PET-OMat-S (machine-learned potential) predicts that In2GaPAs2 in Imm2 has a conventional cell volume (12 atoms) of 318.4 Å³.
PBE+U predicts that K2MnV4O13 in I4mm has a conventional cell volume of 662.4 Å³, a number of atoms in the cell of 40 and a volume per atom of 16.56 Å³.
DFT (PBEsol) gives CoNiAlIn in I4/mmm a conventional cell volume (Z = 4) of 212.0 Å³ and a volume per atom of 13.25 Å³.
HSE06 hybrid DFT predicts that Cs2HgGeSe4 in I-4 has a conventional cell volume (Z = 2) of 563.1 Å³ and a volume per atom of 35.20 Å³.
HSE06+D3 predicts that Tl6Se2S in P31m has a conventional cell volume (Z = 1) of 263.3 Å³ and a volume per atom of 29.26 Å³.
r2SCAN+U gives PrVO3 in P2_1/c a conventional cell volume (Z = 4) of 240.8 Å³.
DFT (PBEsol) gives Li2GeF6 in P321 a conventional cell volume of 284.2 Å³ and a number of atoms in the cell of 27.
WC predicts that Cs2AgAuTe2 in P-6m2 has a conventional cell volume (6 atoms) of 216.5 Å³.
DFT (PBEsol) gives Ba4CaZn in P4/mmm a conventional cell volume of 276.8 Å³ and a number of formula units Z of 1.
DFT (PBEsol) gives Cd3Hg3S3TeSe2 in P31m a conventional cell volume (Z = 1) of 333.2 Å³.
DFT (PBEsol) predicts that SnHg3STe3 in Pmm2 has a conventional cell volume of 211.7 Å³ and a number of atoms in the cell of 8.
HSE06 hybrid DFT gives W2Ru3Pt3 in P-6m2 a conventional cell volume of 114.8 Å³ and a number of atoms in the cell of 8.